Computed values

FeAu4 (I4/mmm) was studied in DFT (r2SCAN), where its energy above hull equals 31 meV/atom, its cohesive energy equals 3.64 eV/atom, its states at Fermi level equals 0.42 per eV per atom, its unenhanced Sommerfeld coefficient equals 5.00 mJ/(mol K²), its density equals 16.88 g/cm³ and its formation energy with spin-orbit coupling equals 0.022 eV/atom.
Within DFT (r2SCAN), Sc4Co3Au (P4/mmm) is found to have an energy above hull of 6 meV/atom, a cohesive energy of 4.66 eV/atom, a states at Fermi level of 0.40 per eV per atom, an unenhanced Sommerfeld coefficient of 7.52 mJ/(mol K²), a density of 6.88 g/cm³ and a formation energy with spin-orbit coupling of -0.459 eV/atom.
Within PET-OMAD-S (machine-learned potential), CsBe4As3 (P4/mmm) is found to have a lowest optical phonon at the zone centre (negative if imaginary) of 59.68 cm⁻¹, a mean linear thermal expansion coefficient at 300 K of 21.01 10⁻⁶/K, a thermal expansion coefficient across the c axis at 300 K of 12.24 10⁻⁶/K, a thermal expansion coefficient along the c axis at 300 K of 38.55 10⁻⁶/K, a mean Grüneisen parameter at 300 K of 1.582 and a heat capacity at constant pressure at 300 K of 175.60 J/(mol K).
Within DFT (r2SCAN), Rh4Zn3Al (P4/mmm) is found to have an energy above hull of 1 meV/atom, a cohesive energy of 4.37 eV/atom, a states at Fermi level of 0.36 per eV per atom, an unenhanced Sommerfeld coefficient of 6.80 mJ/(mol K²) and a density of 9.95 g/cm³.
ZrRhGa (P6_3/mmc) was studied in DFT (r2SCAN), where its energy above hull equals 77 meV/atom, its cohesive energy equals 5.48 eV/atom, its states at Fermi level equals 0.61 per eV per atom, its unenhanced Sommerfeld coefficient equals 4.32 mJ/(mol K²) and its density equals 8.88 g/cm³.
Within PBEsol+DMFT, the (100) surface of Ta2WMo8 (C2/m) (15.5 Å film) is found to have an electronic heat capacity coefficient γ of 21.53 mJ/(mol K²).
CrB-type ScSi (Cmcm) was studied in DFT (r2SCAN), where its heat capacity at constant pressure at 300 K equals 45.2 J/(mol K), its specific heat at 300 K equals 0.618 J/(g K) and its electrons part of heat capacity equals 0.6 J/(mol K).
Al2TiTe5 (C2/m) was studied in PET-OMat, harmonic, on a structure that the potential relaxed and DFT didn't, where its ratio of the lowest phonon gap's upper edge to its lower (1 if there is no gap) by a learned potential equals 1.12, its zero-point energy by a learned potential equals 26.7 meV per atom and its vibrational entropy at 298 K by a learned potential equals 332.8 J/(mol K).
InAl5Sb6 (C222) was studied in DFT (r2SCAN), where its lowest optical phonon at the zone centre (negative if imaginary) equals 53.79 cm⁻¹, its mean linear thermal expansion coefficient at 300 K equals 4.759 10⁻⁶/K, its mean Grüneisen parameter at 300 K equals 0.612, its heat capacity at constant pressure at 300 K equals 276.4 J/(mol K) and its entropy at 298.15 K equals 407.4 J/(mol K).
Within DFT (r2SCAN), K4Sc3PaS8 (R-3m) is found to have an energy above hull of 31 meV/atom, a cohesive energy of 4.79 eV/atom, a states at Fermi level of 0.58 per eV per atom, an unenhanced Sommerfeld coefficient of 21.8 mJ/(mol K²), a density of 3.37 g/cm³ and a formation energy with spin-orbit coupling of -1.945 eV/atom.
Within DFT (r2SCAN), Y3Ru3Ge2Si (P-62m) is found to have an energy above hull of 15 meV/atom, a cohesive energy of 5.67 eV/atom, a states at Fermi level of 0.28 per eV per atom, an unenhanced Sommerfeld coefficient of 5.85 mJ/(mol K²) and a density of 7.61 g/cm³.
Ti2NbSi (P4/mmm) was studied in DFT (r2SCAN), where its energy above hull equals 74 meV/atom, its cohesive energy equals 5.58 eV/atom, its states at Fermi level equals 0.65 per eV per atom, its unenhanced Sommerfeld coefficient equals 6.16 mJ/(mol K²) and its density equals 5.73 g/cm³.
Within DFT (r2SCAN), Hg3SnH4 (P-1) is found to have an energy above hull of 102 meV/atom, a cohesive energy of 1.65 eV/atom, a states at Fermi level of 0.13 per eV per atom, an unenhanced Sommerfeld coefficient of 2.48 mJ/(mol K²), a density of 7.84 g/cm³ and a formation energy with spin-orbit coupling of 0.106 eV/atom.
Cr2WF8 (P-1) was studied in r²SCAN+U, where its isochoric heat capacity (50 K) equals 50 J/(mol K), its isochoric heat capacity (100 K) equals 119 J/(mol K), its isochoric heat capacity (200 K) equals 198 J/(mol K), its isochoric heat capacity (298 K) equals 231 J/(mol K), its isochoric heat capacity (600 K) equals 262 J/(mol K) and its isochoric heat capacity (1000 K) equals 270 J/(mol K).
Within r²SCAN+rVV10, La3PSe2 (C2/m) is found to have an energy above hull of 0.0 meV/atom, a cohesive energy of 5.79 eV/atom, a states at Fermi level of 0.42 per eV per atom, an unenhanced Sommerfeld coefficient of 5.94 mJ/(mol K²) and a density of 6.00 g/cm³.
V4AlC2P (P-6m2) was studied in DFT (r2SCAN), where its energy above hull equals 26 meV/atom, its cohesive energy equals 5.80 eV/atom, its states at Fermi level equals 0.41 per eV per atom, its unenhanced Sommerfeld coefficient equals 7.84 mJ/(mol K²) and its density equals 5.18 g/cm³.